- orthorhombic Pd5AuZn6 [No. 65]: r²SCAN average interband dielectric loss factor ε″ over the 800–2500 nm band 16
- orthorhombic YAgGa2 [No. 62]: r²SCAN average interband dielectric loss factor ε″ over the 800–2500 nm band 33
- trigonal Y3RuIr2 [No. 164]: r²SCAN average interband dielectric loss factor ε″ over the 800–2500 nm band 36
- monoclinic TaSe3 [No. 11]: r²SCAN+rVV10 average interband dielectric loss factor ε″ over the 800–2500 nm band 6.4
- rhombohedral AcRh2Sn [No. 166]: r²SCAN average interband dielectric loss factor ε″ over the 800–2500 nm band 31
- monoclinic Sr2IrSn2 [No. 12]: r²SCAN average interband dielectric loss factor ε″ over the 800–2500 nm band 20
- Rh2GeP [P21/c]: r²SCAN average interband dielectric loss factor ε″ over the 800–2500 nm band 14
- tetragonal SrCaZn2 [No. 123]: r²SCAN average interband dielectric loss factor ε″ over the 800–2500 nm band 24